D019 MoIr3 | OFR2 | ΔEf: -0.35 eV/atom
ScYN2 in P4/nmm | PET-OMAD-S (machine-learned potential) | ΔEf: -1.93 eV/atom
V-Co-Pt compound V2Co3Pt in Cmmm | r2SCAN | ΔEf: -0.15 eV/atom
V0.375Sn0.625O2 in P4_2/mnm, random mixed crystal | r²SCAN+U | ΔEf: -2.12 eV/atom